First-principles data

- Hf3GeSi (Cmmm): r2SCAN net magnetization 0.0 Bohr magnetons per atom